formula & symmetry & functional & unit-cell volume (Z = 2) [Å³] \\
\hline
monoclinic Na5H3F2 & C2/m, #12 & PET-MAD-S 1.6 (machine-learned potential) & 256.8 \\